Q: What does r2SCAN+rVV10 give for PdTiTe2 (P3m1, trigonal)?
A: The volume is 25.9 Å³ per atom.

Task: estimate the r2SCAN result for 900 °C-grown GaAs + 32% AlAs alloy (anion share 0.5, Be dopant at 10^17.4 atoms/cm³).
Answer: log10 of the holes per cm³ 17.35, log10 of the compensating charge per cm³ 12.3 and supersaturation -1.23 eV

Q: What does PBEsol+DMFT at 600 K with a fixed double counting, paramagnetic give for TaFeP (Pnma, orthorhombic) (double counting: fixed, kelvin: 600)?
A: The paramagnet's gap by DMFT is 0.0 eV, the mass enhancement by DMFT is 1.2, the electronic heat capacity coefficient γ by DMFT, per formula unit is 2.1 mJ/(mol K²), the paramagnet's largest lasting local moment along one axis by DMFT is 0.1 μB and the largest instantaneous local moment along one axis by DMFT is 1.67 μB.

Task: estimate the r2SCAN result for CaCd2 (Fd-3m, cubic).
Answer: net magnetic moment 0.00 μB per atom